Computed values

We ran revPBE0 on rhombohedral SrCaBi2O6 [R3] and found that its unit-cell volume (hexagonal axes) is 466.3 Å³, its number of formula units Z is 3 and its volume per atom is 15.54 Å³.

We ran DFT (r2SCAN) on rhombohedral NiZnSn2O6 [R3] and found that its unit-cell volume (hexagonal axes, 30 atoms) is 337.1 Å³.

We ran MS1 on monoclinic Zn2In2N2SO [Pm] and found that its unit cell volume is 127.5 Å³, its number of atoms in the cell is 8 and its volume per atom is 15.93 Å³.

We ran Hartree-Fock on rhombohedral CdZnIn4O8 [R3m] and found that its unit cell volume (hexagonal axes) is 556.3 Å³ and its number of formula units Z is 3.

When tetragonal CaPrSe2 [P4/mmm] is calculated with DFT (r2SCAN), the unit cell volume is 107.1 Å³ and the number of formula units Z is 1.

When rhombohedral ordered Sc0.5Ga0.5N [R-3m] is calculated with PET-OMAD-S+D3(BJ) (machine-learned potential), the unit cell volume (hexagonal axes, 12 atoms) is 120.6 Å³ and the volume per atom is 10.05 Å³.

We ran r²SCAN+U on orthorhombic KInTi2O6 [Pmc2_1] and found that its conventional cell volume (20 atoms) is 226.4 Å³.

We ran PET-OMAD-S (machine-learned potential) on cubic TiSeTe [F-43m] and found that its unit cell volume is 1138 Å³ and its number of formula units Z is 16.

When rhombohedral CBrN [R3m] is calculated with r²SCAN+D3(BJ), the unit cell volume (hexagonal axes, 9 atoms) is 195.4 Å³ and the volume per atom is 21.71 Å³.

We ran DFT (r2SCAN) on C14 Laves phase TaV2 and found that its cell volume V (Z = 4) is 178.9 Å³.

When Ca6WMoO12 [P-1] is calculated with DFT (r2SCAN), the unit cell volume is 256.2 Å³ and the number of formula units Z is 1.

When double perovskite Ba2ScNbO6 [Fm-3m] is calculated with DFT-PBE, the volume of the unit cell is 569.5 Å³, the number of formula units Z is 4 and the volume per atom is 14.24 Å³.

When tetragonal Cd2SSe [P-4m2] is calculated with DFT-PBEsol, the unit cell volume is 105.9 Å³ and the number of formula units Z is 1.

We ran PET-OMat-S (machine-learned potential) on orthorhombic CdAl11 [Amm2] and found that its volume of the conventional unit cell is 412.2 Å³ and its number of formula units Z is 2.

When triclinic C22H12S4 [P-1] is calculated with HSE06+D3(BJ) (remark: doubtful: the cell isn't fully relaxed), the unit cell volume is 816.9 Å³, the number of atoms in the cell is 76 and the volume per atom is 10.75 Å³.

We ran DFT (r2SCAN) on tetragonal NaAg3Bi3AuCr16O56 [I4] and found that its volume of the conventional unit cell is 2331 Å³, its number of formula units Z is 2 and its volume per atom is 14.57 Å³.